Computed values

At the DFT (r2SCAN) level, Na3Y2ScO6 (space group C2/m, no. 12) shows an energy offset between the first and second valence bands of 0.00 eV.
According to r2SCAN+rVV10, caesium silver bismuth chloride double perovskite has an energy offset between the first and second valence bands of 0.66 eV.
According to r2SCAN+rVV10, Cs2NaAlCl6 (space group Fm-3m) has an energy offset between the first and second valence bands of 0.00 eV.
According to DFT (r2SCAN), BaCuO2Cl (space group Cmcm) has an energy offset between the first and second valence bands of 0.02 eV.
At the DFT (r2SCAN) level, Li2Be2S3 (space group C2/c) shows an energy offset between the first and second valence bands of 0.13 eV.
At the DFT (r2SCAN) level, HfIrCuSn (space group F-43m, no. 216) shows an energy offset between the first and second valence bands of 0.61 eV.
At the DFT (r2SCAN) level, Ba4MgGe2N6 (space group Fddd, no. 70) shows an energy offset between the first and second valence bands of 0.00 eV.
At the DFT (r2SCAN) level, Y3AgGeS7 (space group P6_3, no. 173) shows an energy offset between the first and second valence bands of 0.00 eV.
According to r2SCAN+rVV10, BiCdSe2I (space group C2/m) has an energy offset between the first and second valence bands of 0.10 eV.
At the DFT (r2SCAN) level, MgSnMoO6 (space group P4_2nm, no. 102) shows an energy offset between the first and second valence bands of 0.26 eV.
According to r2SCAN+rVV10, NaSn2SbBr8 (space group P2/m, no. 10) has an energy offset between the first and second valence bands of 0.79 eV.
At the r2SCAN+rVV10 level, W2MoS6 (space group P3m1) shows an energy offset between the first and second valence bands of 0.21 eV.